DFT results

Sn3CuAs4 in Pmn21, orthorhombic was studied in r2SCAN+rVV10, where its V/N equals 26.2 Å3/atom. The (001) face of PdTiSi in Pnma, orthorhombic was studied in DFT (r2SCAN), where its surface energy σ equals 2.24 J/m2. V5Ge3 in P63/mcm, hexagonal was studied in DFT (r2SCAN), where its intraband plasma frequency equals 1.52 eV, its rms electron group velocity at E_F equals 1.33 ×10⁵ m/s, its ρλ equals 31.7 ×10⁻¹⁶ Ω m², its min. plasma freq. equals 1.47 eV, its largest intraband plasma frequency equals 1.61 eV and its resistivity × MFP along the best axis equals 28.8 ×10⁻¹⁶ Ω m². Zn15Mg3Ge2F40 in Pm, monoclinic was studied in hybrid DFT (HSE06), where its magnetization M equals 0.00 μB per atom. Within hybrid DFT (HSE06), substitutional C on the N site at the Pt(311)/GaN(10-10) interface (2.02×10¹⁴ per cm²) (remark: a coarse k-mesh; this method puts another site lower; an idealized interface; the same calculation in r2SCAN failed its lab check on Si and Ge) is found to have a change in the conduction-band Schottky barrier with dopant segregation (doped − undoped) of 0.20 eV. ScSnMoO6 in P42nm was studied in PBEsol+U, where its elastic stiffness C11 equals 259 GPa, its elastic stiffness C12 equals 178 GPa, its elastic stiffness C13 equals 152 GPa, its elastic stiffness C33 equals 379 GPa, its elastic stiffness C44 equals 95.5 GPa and its elastic stiffness C66 equals 189 GPa. Ba4PdPt in C2/m was studied in r2SCAN+rVV10, where its Fermi-level density of states g(E_F) in the presence of SOC equals 0.46 per eV per atom. TiTeSe4 in C2/m, monoclinic was studied in r2SCAN+rVV10, where its elastic stiffness C44 equals 41.4 GPa, its elastic stiffness C55 equals 27.3 GPa, its elastic stiffness C66 equals 13.4 GPa, its elastic stiffness C15 equals -12.4 GPa, its elastic stiffness C25 equals -2.9 GPa and its elastic stiffness C35 equals -27.4 GPa. Sr4B2O8 in P-1, triclinic was studied in DFT (r2SCAN), where its B 2p PDOS per atom integrated over occupied states equals 1.0, its barycentre of the filled part of the B 2p band referenced to the valence band edge E_v equals -4.91 eV, its O 2p PDOS per atom integrated over occupied states equals 5.0 and its barycentre of the filled part of the O 2p band referenced to the valence band edge E_v equals -3.22 eV. Arsenic substituting for germanium (As_Ge) (site 3 of 3) in Mn6ScGe6 in P6/mmm, hexagonal (1 in 18) was studied in DFT (PBEsol), where its substitutional energy equals -0.21 eV. Within DFT (r2SCAN), Hf2GeSiO8 in I-4 (+0.5% biaxial strain in the (001) plane) is found to have a length of lattice vector a of 4.803 Å, a lattice constant c of 10.41 Å, a volumetric mass density of 8.103 g cm⁻³, an average nearest-neighbor distance ⟨d_NN⟩ of 1.785 Å, a distance from silicon to the closest atom in its first coordination shell of 1.662 Å and a d_max from Si to its first coordination shell of 1.662 Å. Within DFT (r2SCAN), Mg2AsO4F in Cc, monoclinic is found to have a highest thickness-shear piezoelectric coupling K² of 1.5 %, a maximum e_31,f of a clamped film of 0.38 C/m² and a (e_31,f²/ε)_max of 2.3 GPa. Within r2SCAN+rVV10, Rh(001) on AlF3(10−10) (rhombohedral trifluoride structure) (remark: this method failed a lab check: a work of adhesion's change between two substrates) is found to have a W_sep of 0.27 J/m2, a work of adhesion (capped at twice the metal surface energy) of 0.27 J/m2 and a contact angle θ of 156 deg. Within DFT (r2SCAN), Zr2GeC MAX phase in P63/mmc is found to have a Zr-site V_zz of 1.11 ×10²¹ V/m², an electric field gradient asymmetry η at the zirconium nucleus of 0.00, a Zr quadrupolar coupling constant C_Q (absolute value) of 4.72 MHz, a highest pure quadrupole resonance frequency of zirconium of 1.42 MHz, a Ge-site V_zz of -21.7 ×10²¹ V/m² and an electric field gradient asymmetry η at the germanium nucleus of 0.00. Within Meep, on r2SCAN with the gap of HSE06, NaLa2BiTeSe in P-3m1 is found to have an ER of the wire-grid polarizer (WGP) at 248 nm of 42.6 dB and a WGP transmittance at 248 nm of 42 %. CuZnPtO4 in Imma was studied in DFT (r2SCAN), where its one-dimensional r.m.s. amplitude of vibration of copper atoms at 0 K equals 0.039 Å, its one-dimensional r.m.s. amplitude of vibration of zinc atoms at 0 K equals 0.041 Å, its one-dimensional r.m.s. amplitude of vibration of platinum atoms at 0 K equals 0.025 Å and its one-dimensional r.m.s. amplitude of vibration of oxygen atoms at 0 K equals 0.051 Å. ZnPdSr in P-6m2, hexagonal was studied in DFT (r2SCAN), where its unscreened free-electron (Drude) plasma energy equals 5.26 eV, its minimum unscreened plasma energy over polarizations equals 4.11 eV, its energy of the lowest-lying plasmon equals 6.62 eV, its plasmonic quality factor −ε_1/ε_2 at 633 nm equals 0.60 and its solar absorptivity of the opaque material equals 39 %. NbMoS4 in R3m (+4.5% shear strain between [11-20] and [1-100]) was studied in DFT (LDA), where its DOS within ~0.2 eV of E_F equals 0.443 states/eV per atom. Within DFT (r2SCAN), AuTiZr2O in P4/mmm, tetragonal is found to have a volume-normalised absorption cross-section of a small spherical particle in water over 400–700 nm of 17 μm²/μm³ and a volume-normalised absorption cross-section of a small spherical particle in water over 700–1350 nm of 5.0 μm²/μm³. Rh4La2CaAs3 in P-4m2, tetragonal was studied in DFT (r2SCAN), where its real part of the dielectric constant at a wavelength of 633 nm equals 18 and its ε_2 at 633 nm equals 23. GaAg3 in P-6m2, hexagonal was studied in DFT (r2SCAN), where its Im ε_inter at ħω = 3 eV equals 5.8 and its Im ε_inter at ħω = 5 eV equals 3.7. Ca6GeO8 in Fm-3m was studied in WC, where its calculated direct gap E_g,dir equals 2.773 eV. AlTi2TaB in P4/mmm, tetragonal was studied in DFT (PBEsol), where its calculated electronic band gap equals 0.00 eV. Within r2SCAN+U, NiIrF6 in R-3 (remark: without LO-TO splitting) is found to have a highest phonon wavenumber at q = 0 (without LO–TO splitting) of 633 1/cm. Within DFT (r2SCAN), Sn2Pd2Sr in P21/m, monoclinic is found to have a mean Bader effective charge Q_B of Sr of 1.43 e, a mean Bader effective charge Q_B of Pd of -0.88 e and a mean Bader effective charge Q_B of Sn of 0.17 e. CuLaCsCl5 in C2/c, monoclinic was studied in r2SCAN+rVV10, where its V/N equals 32.2 Å3/atom. Within DFT (r2SCAN), Ga3NiZr4 in Pmm2, orthorhombic is found to have an average imaginary part of the interband relative permittivity (800–2500 nm) of 40. Within PBEsol+DMFT at 600 K with a fixed double counting, paramagnetic, Zn3Co2 in P4132, cubic (double counting: fixed, bands: pbesol, kelvin: 600) is found to have a band gap of the paramagnetic state from DMFT of 0.0 eV, a correlation-induced mass enhancement calculated with DMFT of 1.82, a linear specific-heat coefficient γ (DMFT, per f.u.) of 30.9 mJ/(mol K²), a largest persistent on-site moment along one axis in the paramagnetic DMFT solution of 0.50 μB and a highest DMFT-calculated instantaneous local moment along the quantization axis of 1.43 μB. Within DFT (r2SCAN), the (101) surface of Sc2RuAg3 in P4/mmm (ending in ScAg over RuAg) is found to have a surface energy σ of 1.52 J/m2. Within hybrid DFT (HSE06), Tl2HgSnTe4 in I-42m is found to have a calculated direct band gap of 0.81 eV, a calculated energy gap including spin-orbit interaction of 0.38 eV and a calculated lowest direct bandgap including spin-orbit interaction of 0.66 eV. Within r2SCAN+U+rVV10, MnCaKCl5 in C2/c, monoclinic is found to have a shortest Mn–Cl bond length of 2.36 Å, a shortest Ca–Cl bond length of 2.63 Å and a shortest K–Cl bond length of 3.05 Å. Within HSE06 + SOC, positive charge carriers (holes) in potassium tetrafluoroargentate in I4/mcm, tetragonal is found to have a (S²σ/τ)_max at T = 300 K of 13 ×10¹⁰ W/(m K² s), a (S²σ/τ)_max at T = 600 K of 20 ×10¹⁰ W/(m K² s) and a (S²σ/τ)_max at T = 900 K of 19 ×10¹⁰ W/(m K² s).